DFT results

We ran r²SCAN + SOC on Cu2HgGeTeS3 (space group Cm) (remark: The undoped crystal's own electrons and holes change the coefficient by 10 μV/K or more up to 10¹⁸ per cm³ at 300 K, up to 10¹⁹ at 600 K and up to 10²⁰ at 900 K, and the second set's often at heavier doping and lower temperature too. Those values, of which some even have their sign reversed, hang on the gap, and on giving electrons and holes the same relaxation time. r2SCAN usually makes a gap too narrow. HSE06 gives these bands a gap of 0.80 eV) and found that its undoped electrical conductivity over relaxation time at room temperature is 0.038 ×10¹⁸ per Ω m s, its undoped electrical conductivity over relaxation time at 600 K is 0.64 ×10¹⁸ per Ω m s and its undoped electrical conductivity over relaxation time at 900 K is 2.2 ×10¹⁸ per Ω m s. When PtSnS4 (space group P2/m) is calculated with HSE06 + SOC, the undoped electrical conductivity over relaxation time along the best-conducting direction at 900 K is 0.00024 ×10¹⁸ per Ω m s, the σ/τ (no doping, second principal direction, T = 900 K) is 0.00014 ×10¹⁸ per Ω m s and the lowest principal conductivity over scattering time at 900 K without doping is 0.00013 ×10¹⁸ per Ω m s.